At the r²SCAN with spin–orbit coupling level, RbScF4 (Cmcm) shows a r2SCAN gap with the coupling of 6.75 eV.